Computed values

Within HSE06 hybrid DFT, triclinic Y4MgMn3O12 [P-1] is found to have a calculated band-gap energy of 1.66 eV. Within DFT-LDA, the (001) surface of YS2 [P21/c] (3.9 Å film) is found to have a calculated band-gap energy of 2.36 eV.